DFT results

Task: estimate the r²SCAN, against HSE06's band edges result for interstitial Cu in CoSbS (P213).
Answer: defect's deepest level, from the nearer band edge 0.30 eV

Q: What does r2SCAN give for RaNb2O6 (P21/c)?
A: The calculated least direct gap with spin-orbit coupling is 3.61 eV.

Task: estimate the r2SCAN result for tetragonal BeCd2Se4Zn (I-4, No. 82).
Answer: density 5.36 g/cm³, energy above competing phases 19 meV/atom and cohesive energy 3.00 eV/atom

Q: What does HSE06 with spin–orbit coupling give for defect zinc-blende P4Si3?
A: The undoped Seebeck coefficient with scattering by density of states (600 K) is -586 μV/K and the undoped Seebeck coefficient with scattering by density of states (900 K) is -435 μV/K.